| Crystal | Space group | Case | Functional | Remark | Drude plasma energy ħω_p averaged over directions [eV] | Drude ħω_p (ab-plane component) [eV] | (ρλ)_ab [10⁻¹⁶ Ω m²] |
|---|---|---|---|---|---|---|---|
| TaRh2Ga | I4/mmm, #139 | at the lattice parameters of HfRh2Ga | GGA-PBEsol | doubtful | 3.493 | 2.718 | 20.05 |